Simulation summary

At the r²SCAN level, cubic YRu₂ (Fd3̄m) shows a cell volume V of 423.4 Å³, a number of atoms in the cell of 24 and a volume per atom of 17.64 Å³. At the HSE level, Ta2VCo2Mo (C2/m) shows a cell volume (Z = 2) of 167.7 Å³. According to r²SCAN, tetragonal CeFe₄Al₈ (I4/mmm) has a unit cell volume of 385.8 Å³ and a number of atoms in the cell of 26. According to r2SCAN+rVV10, trigonal ScNbBi₂ (P3̄m1) has a unit cell volume of 103.0 Å³ and a number of formula units Z of 1.